DFT results

crystal, symmetry, functional, result
Ni2MnZr2, #71, r2SCAN with spin–orbit coupling, orbital contribution to the Ni magnetic moment with spins oriented along the c axis 0.024 μB; m_orb(Zr) for M ∥ b -0.002 μB; m_orb(Ni) for M ∥ b 0.025 μB
PtPd3Ni3, #148, r2SCAN with spin–orbit coupling, orbital contribution to the Ni magnetic moment with spins oriented along the c axis 0.056 μB; orbital contribution to the Pt magnetic moment with spins oriented along the c axis 0.120 μB; μ_orb of Ni (spins ∥ a) 0.048 μB; μ_orb of Pt (spins ∥ a) 0.109 μB
Co2TiMg, #123, r2SCAN with spin–orbit coupling, orbital contribution to the Co magnetic moment with spins oriented along the c axis 0.036 μB
NbFe2S3, #11, r2SCAN with spin–orbit coupling, m_orb(Nb) for M ∥ b -0.028 μB; orbital magnetic moment of niobium with spins along [1 0 −0.37] -0.020 μB
VBi4Te7, #164, r2SCAN with spin–orbit coupling, orbital contribution to the V magnetic moment with spins oriented along the c axis -0.008 μB
IrNi2Fe, #123, r2SCAN with spin–orbit coupling, orbital contribution to the Fe magnetic moment with spins oriented along the c axis 0.077 μB; orbital contribution to the Ni magnetic moment with spins oriented along the c axis 0.051 μB; orbital contribution to the Ir magnetic moment with spins oriented along the c axis 0.058 μB; μ_orb of Fe (spins ∥ a) 0.059 μB; μ_orb of Ni (spins ∥ a) 0.035 μB; μ_orb of Ir (spins ∥ a) 0.062 μB
CuCo2FeN, #123, r2SCAN with spin–orbit coupling, orbital contribution to the Cu magnetic moment with spins oriented along the c axis 0.006 μB; orbital contribution to the N magnetic moment with spins oriented along the c axis 0.003 μB; μ_orb of Co (spins ∥ a) 0.061 μB
AlPt6Fe5, #65, r2SCAN with spin–orbit coupling, orbital contribution to the Al magnetic moment with spins oriented along the c axis 0.000 μB
V2TiLi2S6, #12, r2SCAN with spin–orbit coupling, m_orb(Ti) for M ∥ b -0.003 μB; m_orb(V) for M ∥ b -0.030 μB